Calculations on LiTl2GaI4 (P2/m) with r2SCAN+rVV10 yield a conduction-band effective mass of 0.33 m_e.

With r2SCAN+rVV10, we obtain for Rb4AuHBr2 (P2/m, No. 10) a conduction-band effective mass of 0.58 m_e.

With r2SCAN+rVV10, we obtain for CsAlH (R-3m, No. 166) a conduction-band effective mass of 0.04 m_e.

Calculations on GaGeTe (R-3m, No. 166) (carriers: both) with HSE06 with spin-orbit coupling where it matters, over all directions yield a conduction-band effective mass of 0.22 m_e.

Calculations on K2SBr2Cl4 (I4/m, No. 87) with r2SCAN+rVV10 yield a conduction-band effective mass of 0.52 m_e.

With r2SCAN+D4, we obtain for C2H8BrN (C2/m, No. 12) a conduction-band effective mass of 0.92 m_e.

With r2SCAN, we obtain for Cs2RbSiF7 (Cmmm, No. 65) a conduction-band effective mass of 0.48 m_e.

With r2SCAN+rVV10, we obtain for Rb2PaI5Br (I4mm, No. 107) a conduction-band effective mass of 16.00 m_e.

Calculations on RuIn3 (P42/mnm, No. 136) with r2SCAN yield a conduction-band effective mass of 1.20 m_e.

Calculations on Tl2PbBr2F2 (I4/mmm, No. 139) with r2SCAN+rVV10 yield a conduction-band effective mass of 0.61 m_e.

With rVV10, we obtain for C6H9N5Pd (P-1, No. 2) (remark: doubtful) a conduction-band effective mass of 6.32 m_e.

With r2SCAN+rVV10, we obtain for Ba3LaLuS6 (R-3c, No. 167) a conduction-band effective mass of 1.20 m_e.

With r2SCAN+rVV10, we obtain for CuCd2GaTe4 (I-42m, No. 121) a conduction-band effective mass of 0.10 m_e.

Calculations on Mg2HgZnSe3S (Cm, No. 8) with HSE06 yield a conduction-band effective mass of 0.17 m_e.

Calculations on C24H12Cl6 (P-1, No. 2) with HSE06+D3(BJ) yield a conduction-band effective mass of 2.16 m_e.

With HSE06, we obtain for Cs2BaSrSb2 (Pmma, No. 51) (SL with (m, n) = (2, 2)) a conduction-band effective mass of 0.25 m_e.

With PBEsol, we obtain for a freestanding sheet of In3GaTe4 (uniaxial Δa/a_0 = -1.5%, with a the shortest lattice vector) (remark: doubtful) a conduction-band effective mass of 0.27 m_e.

With LDA, we obtain for MgInAlO4 (R3m, No. 160) a conduction-band effective mass of 0.31 m_e.

Calculations on Rb3Cs3Cd6AsP5 (P31m, No. 157) with HSE06 yield a conduction-band effective mass of 0.09 m_e.

Calculations on RbHgCO3F (P-6m2, No. 187) (in the unit cell of RbCdCO3F) with r2SCAN+D3(BJ) yield a conduction-band effective mass of 0.30 m_e.

Calculations on Cs6TeSO8F2 (F-43m) with HSE06 yield a conduction-band effective mass of 0.75 m_e.

Calculations on C6H9IS3 (P-1) with r2SCAN+rVV10 yield a conduction-band effective mass of 4.00 m_e.

With r2SCAN, we obtain for Cm2Zr2O7 (Fd-3m) a conduction-band effective mass of 0.63 m_e.

With r2SCAN, we obtain for Sr4SnO6 (R-3c, No. 167) a conduction-band effective mass of 0.37 m_e.